At the rMS-RPBEl level, CaIr2Ti2 (#139) shows a unit cell volume (Z = 2) of 195.2 Å³.

At the r2SCAN+SOC level, AlAuCuInTe4 (#82) shows a unit cell volume (16 atoms) of 481.5 Å³ and a volume per atom of 30.09 Å³.

At the HSE06 level, ZrAu4 (I4/m) shows a cell volume V (Z = 2) of 179.6 Å³.

According to r2SCAN, CaS4Te2Zn5 (#156) has a cell volume V of 287.5 Å³ and a number of formula units Z of 1.